DFT results

According to r2SCAN meta-GGA, orthorhombic Ag2GeS2Se (Cmc2_1, no. 36) has a cell volume V of 565.0 Å³ and a number of atoms in the cell of 24.